DFT results

crystal, space group, system, method, volume in LDA [Å³ per atom], formation energy in LDA [eV per atom]
Ti2Ge3Si, C2221, compare: mixture, DFT-LDA, 14.68, -0.544